DFT results

r²SCAN run on Au1 Rh1 Y2 in #123 finished: average Bader volume of Y = 15.1 Å3, average Bader volume of Rh = 27.4 Å3, average Bader volume of Au = 28.4 Å3
r2SCAN with HSE06 band edges run on NaZnPO4 in P21/c, Na on Zn's site, in the growth that favours it most (remark: further charges may be stable) finished: E_f(q = 0, EF = E_VBM) = 1.55 eV, E_f(q = -1, EF = E_VBM) = 3.48 eV
GGA-PBEsol run on Al1 In3 N1 Sb3 in #38 (remark: without LO-TO splitting) finished: ω_max(Γ) = 441 cm⁻¹
r2SCAN+SOC run on MgSc2Au in Fm-3m finished: D(E) averaged from about 0.2 eV below to about 0.2 eV above EF = 0.642 states/eV per atom, Fermi-surface average of vF = 3.808 10⁵ m/s